Computed values

When Cd2OS [Cm, no. 8] is calculated with DFT (r2SCAN), the elastic constant (C11) is 113 GPa, the elastic constant (C12) is 54.5 GPa, the elastic constant (C13) is 58.5 GPa, the elastic constant (C22) is 107 GPa, the elastic constant (C23) is 57.5 GPa and the elastic constant (C33) is 78.4 GPa.

We ran r²SCAN+rVV10 on FeOCl-type ZrNI and found that its elastic constant (C44) is 9.5 GPa, its elastic constant (C55) is 15.0 GPa and its elastic constant (C66) is 71.9 GPa.

We ran DFT (r2SCAN) on K2Ca2(CO3)3 [R3, no. 146] and found that its elastic constant (C15) is -0.6 GPa.

We ran r²SCAN+rVV10 on Ba4AuAsO [Cmcm] and found that its elastic constant (C11) is 65.2 GPa, its elastic constant (C12) is 26.4 GPa, its elastic constant (C13) is 26.5 GPa, its elastic constant (C22) is 64.9 GPa, its elastic constant (C23) is 30.2 GPa and its elastic constant (C33) is 61.7 GPa.